Simulation summary

Q: What does optB88-vdW give for RbTaSBr4 (#5)?
A: The volume of the conventional unit cell (14 atoms) is 431.5 Å³.

Task: estimate the rev-vdW-DF2 result for CBrCl3 (R3m).
Answer: volume of the conventional unit cell (hexagonal axes, Z = 3) 427.8 Å³

Q: What does DFT (r2SCAN) give for HfNb2Pd15Si3 (Cmmm)?
A: The volume of the conventional unit cell (Z = 2) is 645.6 Å³ and the volume per atom is 15.37 Å³.

Task: estimate the r²SCAN+rVV10 result for K2Ge2Te3 (P213).
Answer: volume of the conventional unit cell 963.2 Å³, number of atoms in the cell 28 and volume per atom 34.40 Å³

Q: What does DFT-PBEsol give for Cu2HgSiO4 (#31)?
A: The volume of the conventional unit cell (16 atoms) is 190.6 Å³.

Q: What does r²SCAN+D3(BJ)-ATM give for MgCdSe2 (#122)?
A: The volume of the conventional unit cell is 434.5 Å³, the number of formula units Z is 4 and the volume per atom is 27.16 Å³.

Q: What does DFT-PBE give for NaCo5O3F5 (#8) (remark: not the ground state)?
A: The volume of the conventional unit cell is 329.0 Å³, the number of formula units Z is 2 and the volume per atom is 11.75 Å³.

Task: estimate the DFT-PBE result for CsTlBrF2 (Imm2).
Answer: volume of the conventional unit cell 588.4 Å³, number of atoms in the cell 20 and volume per atom 29.42 Å³

Task: estimate the DFT-PBEsol result for W2Nb (#164).
Answer: volume of the conventional unit cell (Z = 1) 48.53 Å³ and volume per atom 16.18 Å³

Q: What does DFT-PBEsol give for Fe7Co (Im-3m)?
A: The volume of the conventional unit cell (16 atoms) is 174.9 Å³.

Q: What does DFT (r2SCAN) give for BaCo5Ga6 (#191)?
A: The volume of the conventional unit cell (Z = 1) is 197.8 Å³.

Task: estimate the hybrid DFT (HSE06) result for ZnWN2 (P63/mmc).
Answer: volume of the conventional unit cell 78.09 Å³ and number of atoms in the cell 8

Task: estimate the DFT (r2SCAN) result for MgSc2SnO (P4/mmm).
Answer: volume of the conventional unit cell (5 atoms) 97.03 Å³ and volume per atom 19.41 Å³

Task: estimate the revPBE result for NaTiNCl (#160).
Answer: volume of the conventional unit cell (hexagonal axes) 188.2 Å³ and number of atoms in the cell 12

Q: What does hybrid DFT (HSE06) give for KInTe2 (#140)?
A: The volume of the conventional unit cell (Z = 4) is 565.8 Å³ and the volume per atom is 35.36 Å³.

Task: estimate the PET-OMat-S (machine-learned potential) result for Ni4Bi2Sb2AsP3 (P1).
Answer: volume of the conventional unit cell 215.0 Å³ and number of formula units Z 1

Q: What does SevenNet-0 (machine-learned potential) give for MgSnSb2 (#160)?
A: The volume of the conventional unit cell (hexagonal axes) is 429.7 Å³, the number of formula units Z is 3 and the volume per atom is 35.80 Å³.

Task: estimate the DFT-PBEsol result for Be2CdSe3 (#9).
Answer: volume of the conventional unit cell (Z = 4) 479.6 Å³

Q: What does DFT-PBEsol give for In3Ga2Al3P8 (#8)?
A: The volume of the conventional unit cell is 706.3 Å³, the number of formula units Z is 2 and the volume per atom is 22.07 Å³.

Task: estimate the r²SCAN+rVV10 result for Hg3Te2Se (#131).
Answer: volume of the conventional unit cell 492.6 Å³, number of atoms in the cell 12 and volume per atom 41.05 Å³

Task: estimate the DFT (r2SCAN) result for AgBi(SO4)2 (#148).
Answer: volume of the conventional unit cell (hexagonal axes) 467.3 Å³ and number of atoms in the cell 36

Q: What does DFT (r2SCAN) give for LiAlP2Se6 (P-31c)?
A: The volume of the conventional unit cell is 483.2 Å³ and the number of atoms in the cell is 20.

Task: estimate the hybrid DFT (HSE06) result for La2Al3LuO9 (#156).
Answer: volume of the conventional unit cell (15 atoms) 180.0 Å³

Q: What does r²SCAN+U give for potassium tetrafluoromanganate(III) (#36)?
A: The volume of the conventional unit cell (24 atoms) is 348.7 Å³.

Task: estimate the DFT (r2SCAN) result for GdYSc3GaO6(O2)3 (#1).
Answer: volume of the conventional unit cell 203.9 Å³, number of atoms in the cell 18 and volume per atom 11.33 Å³

Task: estimate the DFT (r2SCAN) result for wurtzite ZnTe (P63mc).
Answer: volume of the conventional unit cell (4 atoms) 114.3 Å³

Q: What does DFT-PBE give for BiVO4 (Cmcm)?
A: The volume of the conventional unit cell (Z = 4) is 293.5 Å³ and the volume per atom is 12.23 Å³.

Task: estimate the r²SCAN+rVV10 result for TaMo2B2 (#127).
Answer: volume of the conventional unit cell 117.2 Å³ and number of formula units Z 2

Q: What does MACE-MPA-0 (machine-learned potential) give for ordered Cd0.5Hg0.25Zn0.25Se0.5S0.5 (#25)?
A: The volume of the conventional unit cell is 213.3 Å³ and the number of atoms in the cell is 8.

Q: What does DFT-PBE give for YRu3AlSi (#194)?
A: The volume of the conventional unit cell (Z = 2) is 199.3 Å³ and the volume per atom is 16.61 Å³.

Task: estimate the rSCAN result for Mg2Cd3S5 (#119).
Answer: volume of the conventional unit cell 483.2 Å³ and number of formula units Z 2

Task: estimate the DFT (r2SCAN) result for ordered Ga0.5Al0.5BP2 (#6).
Answer: volume of the conventional unit cell (8 atoms) 127.5 Å³